* Ti2NbCN2 in P3m1: DFT-r2SCAN conventional cell volume 60.69 Å³, number of formula units Z 1